Sc2PdSi3 [Pmmn]
functional: r²SCAN
volume: 17.0 Å³ per atom

ScTi₂Ru₃ [Cmmm]
functional: r²SCAN
volume: 15.0 Å³ per atom

Sr₂Pt₅Ag₅ [Pmmm]
functional: r²SCAN
volume: 19.8 Å³ per atom

Y₂HfIn₃ [P4/mmm]
functional: r2SCAN+SOC
volume: 24.3 Å³ per atom